| formula | symmetry | method | remark | result |
|---|---|---|---|---|
| As4Se3 | R-3m | vdW-DF3-opt1 | - | elastic stiffness coefficient c44 41.01 GPa; polycrystalline Poisson's ratio ν (Hill average) 0.237 |
| Al3Zn2CoY3 | P-62m | SevenNet-l3i5 (machine-learned potential) | - | elastic stiffness coefficient c44 40.91 GPa; polycrystalline Poisson's ratio ν (Hill average) 0.329; longitudinal acoustic velocity (polycrystalline average) 4.748 km s⁻¹; transverse acoustic velocity vT in polycrystalline form 2.398 km s⁻¹; θD^el 295.8 K |
| AgZr2Lu2 | I4/mmm | SevenNet-0 (machine-learned potential) | doubtful: it relaxed to a cell whose proportions differ from the given one's by over 8% | elastic stiffness coefficient c44 15.09 GPa; polycrystalline Poisson's ratio ν (Hill average) 0.422; longitudinal acoustic velocity (polycrystalline average) 2.894 km s⁻¹; transverse acoustic velocity vT in polycrystalline form 1.065 km s⁻¹; θD^el 123.5 K |
| AgPt2Mo | P4/mmm | SevenNet-l3i5 (machine-learned potential) | - | elastic stiffness coefficient c44 38.24 GPa; polycrystalline Poisson's ratio ν (Hill average) 0.370; longitudinal acoustic velocity (polycrystalline average) 4.032 km s⁻¹; transverse acoustic velocity vT in polycrystalline form 1.829 km s⁻¹; θD^el 242.3 K |
| Mg2Hg5Te7 | R3m | GGA-PBEsol | - | elastic stiffness coefficient c44 11.38 GPa; polycrystalline Poisson's ratio ν (Hill average) 0.352; longitudinal acoustic velocity (polycrystalline average) 2.922 km s⁻¹; transverse acoustic velocity vT in polycrystalline form 1.395 km s⁻¹; θD^el 143.9 K |
| Na3GaI4 | I4/mmm | PET-OMat-S (machine-learned potential) | - | elastic stiffness coefficient c44 6.18 GPa; polycrystalline Poisson's ratio ν (Hill average) 0.274; longitudinal acoustic velocity (polycrystalline average) 2.666 km s⁻¹; transverse acoustic velocity vT in polycrystalline form 1.486 km s⁻¹; θD^el 149.9 K |
| AlPd7 | I4/mmm | SevenNet-l3i5 (machine-learned potential) | - | elastic stiffness coefficient c44 73.75 GPa; polycrystalline Poisson's ratio ν (Hill average) 0.376; longitudinal acoustic velocity (polycrystalline average) 4.796 km s⁻¹; transverse acoustic velocity vT in polycrystalline form 2.138 km s⁻¹; θD^el 289.9 K |
| V2WB6 | R-3m | PET-OMat-S (machine-learned potential) | - | elastic stiffness coefficient c44 184.2 GPa; polycrystalline Poisson's ratio ν (Hill average) 0.201; longitudinal acoustic velocity (polycrystalline average) 8.231 km s⁻¹; transverse acoustic velocity vT in polycrystalline form 5.035 km s⁻¹; θD^el 819.9 K |